Compound, Symmetry, Functional, Remark, Result
Co1 H1 O2, Cmc2₁, optPBE-vdW, -, unit cell volume (Z = 4) 131.7 Å³; volume per atom 8.229 Å³
Al2 B1 Ga3 N6, Cm, GGA-PBEsol, -, conventional cell volume 242.7 Å³; number of formula units Z 2; volume per atom 10.11 Å³
Al1 Fe2 Mn1, P4/mmm, HSE06, doubtful, conventional cell volume (4 atoms) 55.43 Å³
Al1 Cu6 Ir1, P4/mmm, GGA-PBEsol, -, unit-cell volume (8 atoms) 96.30 Å³
At1 Bi1 S1, P2₁/m, r2SCAN+rVV10, -, cell volume V 217.1 Å³; number of formula units Z 2
Sr4CaS5, I4/mmm, HSE06, -, volume of the unit cell (20 atoms) 533.3 Å³
Ga1 Li2 Sc1 Te4, I4̄, GGA-PBEsol, -, volume of the unit cell (16 atoms) 497.9 Å³
B3 Bi1 C3 Lu1 Pd1 Sc1, R3, r²SCAN, -, unit cell volume (hexagonal axes) 432.0 Å³; number of formula units Z 3
Be1 F4 Hg1, Cmcm, r²SCAN, -, volume of the conventional unit cell (Z = 4) 295.9 Å³
Au1 F1 O2, C222₁, r2SCAN+rVV10, -, cell volume V 215.2 Å³; number of atoms in the cell 16
Ac2MoO6, I41/acd, r²SCAN, -, unit cell volume (72 atoms) 1179 Å³
Hg2 Te3 Zn1, Imm2, r²SCAN, -, cell volume V (12 atoms) 395.7 Å³
C2 N1 Nb3, P6₃22, AM05, -, conventional cell volume 131.0 Å³; number of atoms in the cell 12
N1 Ti1 Zr3, Pm3̄m, TM, -, unit cell volume 90.18 Å³; number of formula units Z 1; volume per atom 18.04 Å³
Si2 Ti2 W1, P4/mbm, GGA-PBEsol, -, cell volume (Z = 2) 144.2 Å³; volume per atom 14.42 Å³
Na2TiF6, P-31m, r2SCAN+D3(BJ)-ATM, -, volume of the unit cell (9 atoms) 113.3 Å³; volume per atom 12.59 Å³
FeCo2Al3, P4/mmm, LDA, doubtful, cell volume (6 atoms) 65.78 Å³; volume per atom 10.96 Å³
Mg1 Mn1 O4 Sc1, C2/c, r2SCAN+U, -, conventional cell volume (28 atoms) 318.9 Å³
In1 Li1 Te4 Zn2, I4̄2m, r²SCAN, -, volume of the unit cell 490.7 Å³; number of formula units Z 2
Cu1 Y2, Pnma, r²SCAN, -, volume of the conventional unit cell (Z = 4) 297.6 Å³
Bi2 Pb2 S3 Se2, P3̄m1, r2SCAN+rVV10, -, unit cell volume 245.0 Å³; number of atoms in the cell 9
B2 YMg, Pm-3m, optB86b-vdW, -, unit cell volume 53.76 Å³; number of atoms in the cell 2
Al1 Co2 Ga3 Hf4 Ir4 Ni2, Fmm2, MACE-MPA-0 (machine-learned potential), doubtful: it relaxed to a cell whose proportions differ from the given one's by over 8%, volume of the unit cell (64 atoms) 961.1 Å³
copper cadmium germanium sulfide (Cu₂CdGeS₄), Fmm2, PET-MAD-S 1.6 (machine-learned potential), -, conventional cell volume 632.9 Å³; number of atoms in the cell 32
Al3B5N8, Pm, PBE+D3(BJ), -, unit cell volume (16 atoms) 155.4 Å³; volume per atom 9.711 Å³
C1 Ge3 Si1, R3m, GFN1-xTB (tight binding), -, "conventional cell volume (hexagonal axes, Z = 6) 582.6 Å³"
Au1 Co1 Sb4, C2/m, vdW-DF2, -, volume of the conventional unit cell 334.5 Å³; number of formula units Z 2; volume per atom 27.88 Å³
Ca6PtAu5, Cmmm, r²SCAN, -, unit cell volume (Z = 2) 550.6 Å³
NaMgPO4, Pnma, r²SCAN, -, cell volume V 310.0 Å³; number of atoms in the cell 28
Ca1 Se2 Zn1, R3̄m, r2SCAN+D3(BJ), -, volume of the unit cell (hexagonal axes) 262.4 Å³; number of atoms in the cell 12
Ba6 N1 Pd2, P2₁/c, r²SCAN, -, unit cell volume (18 atoms) 679.1 Å³
ScHf2Zr2, C2/m, rev-vdW-DF2, -, unit cell volume 223.2 Å³; number of atoms in the cell 10